Simulation summary

DFT (PBEsol) predicts that Mo₃MgN₄ (P6₃mc, hexagonal) has a volume of the conventional unit cell of 158.9 Å³, a number of atoms in the cell of 16 and a volume per atom of 9.930 Å³.
r2SCAN meta-GGA predicts that CdB2O4 (Cccm) has a volume of the conventional unit cell (Z = 4) of 262.6 Å³ and a volume per atom of 9.378 Å³.
r2SCAN meta-GGA predicts that Nb2Fe (I4/mmm) has a cell volume (6 atoms) of 96.14 Å³ and a volume per atom of 16.02 Å³.
HSE06 hybrid DFT predicts that ZnCuLi₃Hf (R3m, rhombohedral) has a conventional cell volume (hexagonal axes) of 266.8 Å³ and a number of atoms in the cell of 18.
r2SCAN meta-GGA predicts that Ni₄SrO₈ (R-3m, rhombohedral) has a unit-cell volume (hexagonal axes) of 495.9 Å³ and a number of atoms in the cell of 39.
r2SCAN meta-GGA predicts that LuBiP₂O₈ (P3₂21, trigonal) has a conventional cell volume (36 atoms) of 518.4 Å³.
r2SCAN meta-GGA gives TcRb₃O₃ (Cmcm, orthorhombic) a unit-cell volume (28 atoms) of 647.1 Å³.
BLYP gives alpha-Ta5Si3 (I4/mcm) a cell volume of 530.2 Å³ and a number of atoms in the cell of 32.
HSE06 hybrid DFT predicts that zinc-blende AlP has a cell volume of 164.5 Å³ and a number of formula units Z of 4.
r2SCAN meta-GGA gives TiK₂H₆ (P-62m, hexagonal) a cell volume V of 102.5 Å³ and a number of formula units Z of 1.
r2SCAN meta-GGA gives MoMg₃N₃ (Cmcm, orthorhombic) a unit cell volume of 322.0 Å³ and a number of formula units Z of 4.
r2SCAN meta-GGA gives Pt7Ag (Fm-3m) a volume of the conventional unit cell (Z = 4) of 493.4 Å³ and a volume per atom of 15.42 Å³.
r2SCAN meta-GGA gives ordered Zn₀.₂₅Hg₀.₇₅Se (Cm, monoclinic) a volume of the conventional unit cell of 443.1 Å³ and a number of atoms in the cell of 16.
r²SCAN+rVV10 predicts that CdCu₂GeTe₃S (Cm, monoclinic) has a unit cell volume of 412.6 Å³ and a number of formula units Z of 2.
HSE06 hybrid DFT gives SnBaGeSbAs (R3m, rhombohedral) a unit cell volume (hexagonal axes, 15 atoms) of 446.8 Å³ and a volume per atom of 29.79 Å³.
SevenNet-0 (machine-learned potential) gives ZrRu₂SrO₆ (Fm-3m, cubic) a unit-cell volume of 484.6 Å³ and a number of atoms in the cell of 40.
DFT (PBEsol) predicts that C15 Ru₂La has a conventional cell volume (Z = 8) of 439.2 Å³.
WC gives KNa3Cl4 (Pm-3m) a cell volume of 199.4 Å³ and a number of formula units Z of 1.
r2SCAN meta-GGA predicts that Ni₄YB (P6/mmm, hexagonal) has a cell volume (Z = 2) of 145.8 Å³.
DFT-LDA gives LaNi (P63/mmc) a cell volume of 85.34 Å³ and a number of formula units Z of 2.
DFT (PBEsol) gives Ti2NiAl3 (Pmm2) a unit cell volume (Z = 2) of 174.5 Å³.
r2SCAN meta-GGA predicts that ordered Al₁.₅Ga₀.₅O₃ (R3, rhombohedral) has a cell volume V (hexagonal axes) of 263.4 Å³ and a number of atoms in the cell of 30.
r2SCAN meta-GGA predicts that YBaLiTe₃ (Cmcm, orthorhombic) has a unit cell volume of 783.4 Å³ and a number of formula units Z of 4.
DFT (PBEsol) gives AuSc₃ (Pm-3n, cubic) a cell volume of 161.6 Å³ and a number of atoms in the cell of 8.
r2SCAN meta-GGA predicts that RuRh (P3m1, trigonal) has a cell volume V of 54.53 Å³, a number of atoms in the cell of 4 and a volume per atom of 13.63 Å³.
PET-OMat-S (machine-learned potential) predicts that Mn₃HgS₂Te₂ (P3m1, trigonal) has a volume of the unit cell (8 atoms) of 222.3 Å³ and a volume per atom of 27.79 Å³.
DFT (PBEsol) predicts that InAg₆Mg₂ (P4₂/mnm, tetragonal) has a volume of the unit cell of 315.4 Å³, a number of formula units Z of 2 and a volume per atom of 17.52 Å³.
r2SCAN meta-GGA gives CaAg2Sn2 (C2/m) a unit-cell volume (10 atoms) of 244.9 Å³ and a volume per atom of 24.49 Å³.
DFT (PBE) gives ZnPd₂ (Pnma, orthorhombic) a unit cell volume (Z = 4) of 177.8 Å³.
MACE-MPA-0 (machine-learned potential) predicts that Al₂RhIr (P4/mmm, tetragonal) has a unit cell volume of 54.30 Å³ and a number of atoms in the cell of 4.
r2SCAN meta-GGA predicts that Ga₅FeLa (P4/mmm, tetragonal) (remark: not the ground state; doubtful) has a conventional cell volume (7 atoms) of 130.5 Å³.
DFT (PBE) predicts that NiPdGe (P4/nmm) has a cell volume V of 83.40 Å³ and a number of formula units Z of 2.